We ran hybrid DFT (HSE06) on GaIn5As2P2Sb2 (C2) and found that its volume of the unit cell is 684.3 Å³, its number of atoms in the cell is 24 and its volume per atom is 28.51 Å³.